Calculated properties

crystal, space group, functional, result
PbCuHfO4, I4mm, AM05, unit cell volume 181.6 Å³; number of atoms in the cell 14
TiFe₄ZnSi₂, P4/mmm, r2SCAN, cell volume V 90.80 Å³; number of formula units Z 1
Lu₃Al₇, Cmmm, MACE-MPA-0 (machine-learned potential), unit cell volume (Z = 2) 392.4 Å³
ScAlN2, Cm, LDA, unit cell volume 96.17 Å³; number of atoms in the cell 8
rhombohedral BiFeO3, R3c, r2SCAN, "unit cell volume (hexagonal axes, 30 atoms) 373.6 Å³"
Ta₄VW, Pmmm, r2SCAN, unit cell volume 203.1 Å³; number of atoms in the cell 12
ordered PtGe₀.₅Si₀.₅, Pmc2₁, r²SCAN+SOC, unit-cell volume 251.5 Å³; number of atoms in the cell 16
CdSnIrO₆, P312, r2SCAN, cell volume (9 atoms) 114.2 Å³
Gd₄NiGa₁₂, Im3̄m, PBE+U, unit cell volume 647.0 Å³; number of formula units Z 2
MnRhCoGe, F-43m, PET-OMat-S (machine-learned potential), unit cell volume 208.4 Å³; number of atoms in the cell 16; volume per atom 13.03 Å³
AlInGa₂S₆, R3, PBE+D3, cell volume (hexagonal axes) 575.2 Å³; number of formula units Z 3
Sr₂Zr₅N₈, Cm, r2SCAN, unit cell volume (Z = 2) 439.5 Å³; volume per atom 14.65 Å³
La₂Ag₂O₅, C2/m, r2SCAN, conventional cell volume 273.7 Å³; number of atoms in the cell 18; volume per atom 15.20 Å³
SrAl₂HfO₆, I4̄2m, r2SCAN, unit cell volume (Z = 2) 201.6 Å³
MgZnO2, R-3m, PW91, unit cell volume (hexagonal axes) 119.0 Å³; number of formula units Z 3
BeZnSnPbBi4, I-4, PET-OMat-S (machine-learned potential), unit cell volume 552.9 Å³; number of atoms in the cell 16